First-principles data

Calculations on K₃HfS₃ (space group C2/m, #12) with HSE06 yield a calculated bandgap energy of 0.8 eV.

With r²SCAN+U, we obtain for NiPd2F9 (space group P321) a distance to the convex hull of 85 meV/atom and a mass density of 4.75 g/cc.

With PET-MAD-S 1.6 (machine-learned potential), we obtain for Cu₂ZnI₄ (space group I-42m, #121) an isotropic shear modulus μ (Hill approximation) of 12.43 GPa, an isotropic Young's modulus in the Voigt–Reuss–Hill (VRH) scheme of 31.85 GPa, an elastic stiffness c11 of 32.97 GPa, an elastic stiffness c12 of 17.72 GPa, an elastic stiffness c13 of 20.47 GPa and an elastic stiffness c33 of 35.60 GPa.

With r²SCAN+rVV10, we obtain for SnBi3 (space group R-3m) a bismuth 6p occupation number per atom of 3.1 and a barycentre of the filled part of the Bi 6p band referenced to the Fermi energy of -2.55 eV.

Calculations on ordered Cs₀.₅Rb₁.₅Se (space group P-4m2, #115) (keeping the CsRb₃S₂ lattice) with HSE06 yield a minimum optical phonon frequency ω_min at the Γ point (imaginary modes negative) of 52.57 cm^-1.

With HSE06, we obtain for a (111)-oriented Ca₂Rh surface (space group Fm-3m, #225) (15.7 Å thick film) an electronic density of states near the Fermi level (within about 0.2 eV) of 0.658 states/eV per atom.

Calculations on Mg₃Ti₄(PO₄)₆ (space group P-1, #2) with r²SCAN+U yield a ΔH_f of -2.9 eV/atom.

With HSE06, we obtain for ordered NbSI₀.₅Cl₀.₅ (space group Imm2, #44) a calculated bandgap energy of 0.9 eV.

Calculations on C on O's site next to S on O's site in beta-Ga2O3 (space group C2/m) with HSE06 (remark: C_O–S_O(+6) may not be converged; the host may rearrange around C_O–S_O(+6)) yield a total magnetic moment in charge state +6 of 0 μB.

With r²SCAN+U, we obtain for cobalt(II) tantalate (space group P321, #150) a Curie–Weiss θ of -3.9 K.

Calculations on ordered CaIn₁.₅Ga₀.₅ (space group P3m1, #156) with r²SCAN yield a bulk modulus K of 47 GPa.

With r²SCAN, we obtain for CaBi2HfO6 (space group R3) (remark: signs depend on the cell's orientation) a r33 Pockels coefficient of -12.5 pm/V, a r13 Pockels coefficient of -11.9 pm/V, a r51 Pockels coefficient of -10.6 pm/V, a r22 Pockels coefficient of -7.21 pm/V, a r41 Pockels coefficient of -4.06 pm/V and a r11 Pockels coefficient of -3.68 pm/V.

With HSE06, we obtain for BaSr2Ti2O7 (space group I4/mmm) a net magnetic moment μ of 0.0 Bohr magnetons per atom.

Calculations on B2 potassium bromide with r²SCAN+rVV10 yield a c_V(298 K) of 0.412 J/g·K.

With r²SCAN, we obtain for ZrTi₂As (space group Cmcm, #63) an elastic constant C44 of 78.4 GPa, an elastic constant C55 of 84.8 GPa and an elastic constant C66 of 86.5 GPa.

Calculations on MnNiPtAl (space group F-43m, #216) with r²SCAN yield a μ_0M of 1.03 T and a spin polarization at E_F of -48 %.